1. lanthanum indium sulfide La5InS8 [I-4]: r2SCAN powder d 11.1 pm/V, largest d with pump and harmonic polarised alike 15.1 pm/V, Miller ratio 0.029 pm/V
2. CaAu2Zn3 intermetallic [P6/mmm], (11-20)-oriented surface: r2SCAN surface energy 1.01 J/m²
3. GaAl2(PO4)3 [C2]: r2SCAN bulk modulus 37 GPa
4. EuMnFeCmO6 [F-43m]: HSE06 sizes of the largest moments within atomic spheres (Cm) 6.74 μB, sizes of the largest moments within atomic spheres (Eu) 6.74 μB, sizes of the largest moments within atomic spheres (Fe) 3.90 μB, sizes of the largest moments within atomic spheres (Mn) 2.67 μB, sizes of the largest moments within atomic spheres (O) 0.10 μB
5. In3AlP4 [P-43m], (100) surface, ending in half a plane of In over 2 P: r2SCAN surface energy 1.03 J/m²
6. TaW3S4Se4 [Imm2], -2.4% biaxial strain in the (010) plane: MVS density of states within about 0.4 eV of the Fermi level 0.276 states/eV per atom
7. Mg3ZnSe4 [Pmn21], (230) surface: r2SCAN surface energy 0.46 J/m²
8. 15R-carborundum [R3m], electrons in the conduction band: r2SCAN + SOC Seebeck coefficient at 300 K (doping 1e+18 per cm³) -467 μV/K, Seebeck coefficient at 300 K (doping 1e+19 per cm³) -273 μV/K, Seebeck coefficient at 300 K (doping 1e+20 per cm³) -106 μV/K, Seebeck coefficient at 300 K (doping 1e+21 per cm³) -25 μV/K